DFT results

Calculations on MnCo2Al (space group Pm-3m) with DFT-PBEsol yield a conventional cell volume (Z = 4) of 178.4 Å³ and a volume per atom of 11.15 Å³.
With mBEEF, we obtain for FePdNi (space group I4mm) a unit cell volume of 74.79 Å³ and a number of atoms in the cell of 6.
Calculations on Mg2SSe (space group P3m1) with MACE-MPA-0 (machine-learned potential) yield a cell volume of 100.6 Å³, a number of atoms in the cell of 4 and a volume per atom of 25.16 Å³.
With DFT-PBEsol, we obtain for YPaO4 (space group I41/amd) a conventional cell volume of 302.7 Å³, a number of formula units Z of 4 and a volume per atom of 12.61 Å³.
With r2SCAN+U, we obtain for cobalt(III) phosphate (CoPO4) (space group I-4) a unit cell volume of 183.6 Å³, a number of formula units Z of 2 and a volume per atom of 15.30 Å³.
With PET-OMat-S (machine-learned potential), we obtain for NbRuRhCo (space group Pmmm) a unit-cell volume of 55.88 Å³ and a number of atoms in the cell of 4.
Calculations on SrAu2F12 (space group P-4m2) with PET-MAD-S 1.6+D3(BJ) (machine-learned potential) yield a unit-cell volume of 241.4 Å³ and a number of atoms in the cell of 15.
With DFT-PBEsol, we obtain for MgInAlO4 (space group R3m) a volume of the conventional unit cell (hexagonal axes, 21 atoms) of 240.0 Å³.
With DFT (r2SCAN), we obtain for Cd3Te2S (space group Cmc21) a conventional cell volume (Z = 4) of 757.0 Å³.
Calculations on ordered Si0.5Ge0.125Sn0.375 (space group Pmm2) with DFT (r2SCAN) yield a unit cell volume (8 atoms) of 204.0 Å³.
With DFT-PBE, we obtain for Ag2In (space group R-3m) a unit cell volume (hexagonal axes, Z = 3) of 181.0 Å³ and a volume per atom of 20.11 Å³.
Calculations on LiAlO2 (space group I41/amd) with DFT-PBEsol yield a conventional cell volume (16 atoms) of 124.4 Å³ and a volume per atom of 7.775 Å³.